{"compound": "stannite HgCu2SiTe4", "space_group": "I-42m, no. 121", "method": "hybrid DFT (HSE06)", "unit cell volume (16 atoms) [Å³]": 451.1}
{"compound": "In2K2CsI5", "space_group": "C2/m, no. 12", "method": "DFT (r2SCAN)", "unit cell volume (20 atoms) [Å³]": 931.5, "volume per atom [Å³]": 46.57}
{"compound": "Cd4Se3Te", "space_group": "P3m1, no. 156", "method": "PET-OMat-S+D3(BJ) (machine-learned potential)", "volume of the unit cell [Å³]": 241.3, "number of formula units Z": 1}
{"compound": "MnAs", "space_group": "Pnma, no. 62", "method": "optB88-vdW", "conventional cell volume (Z = 4) [Å³]": 115.0}
{"compound": "chalcopyrite CdSiAs2", "method": "AM05", "cell volume [Å³]": 379.8, "number of atoms in the cell": 16, "volume per atom [Å³]": 23.74}
{"compound": "AlInAg2Cu2Zr2", "space_group": "P-4m2, no. 115", "method": "DFT (PBEsol)", "volume of the conventional unit cell [Å³]": 134.7, "number of formula units Z": 1, "volume per atom [Å³]": 16.84}
{"compound": "RuPdSi4", "space_group": "R-3m", "method": "DFT (PBE)", "unit cell volume (hexagonal axes, 18 atoms) [Å³]": 287.4}
{"compound": "NbTaTl2S5O", "space_group": "Pmmm, no. 47", "method": "DFT (PBEsol)", "conventional cell volume [Å³]": 207.8, "number of formula units Z": 1, "volume per atom [Å³]": 20.78}
{"compound": "CrTiCAs", "space_group": "R3m", "method": "DFT (PBEsol)", "conventional cell volume (hexagonal axes) [Å³]": 144.3, "number of formula units Z": 3, "volume per atom [Å³]": 12.03}
{"compound": "LaCa4Te5", "space_group": "I4/mmm, no. 139", "method": "DFT (r2SCAN)", "unit cell volume [Å³]": 657.0, "number of formula units Z": 2, "volume per atom [Å³]": 32.85}
{"compound": "Al3PdPt2Hf3", "space_group": "P-62m, no. 189", "method": "SevenNet-l3i5 (machine-learned potential)", "unit cell volume (9 atoms) [Å³]": 158.3}
{"compound": "BiAl2Ca6", "space_group": "Immm, no. 71", "method": "DFT (r2SCAN)", "cell volume V (Z = 4) [Å³]": 1173, "volume per atom [Å³]": 32.59}
{"compound": "Bi3O4I", "space_group": "P4/mmm, no. 123", "method": "DFT (r2SCAN)", "conventional cell volume [Å³]": 154.5, "number of atoms in the cell": 8}
{"compound": "SiGeS2Se2", "space_group": "P1, no. 1", "method": "PET-OMat-S (machine-learned potential)", "cell volume [Å³]": 160.6, "number of atoms in the cell": 6}
{"compound": "MoZrS4", "space_group": "R3m, no. 160", "method": "r²SCAN+D3(BJ)", "cell volume V (hexagonal axes, Z = 3) [Å³]": 358.2}
{"compound": "ZnCdGeS4", "space_group": "I-4, no. 82", "method": "mBEEF", "volume of the unit cell (Z = 2) [Å³]": 326.0}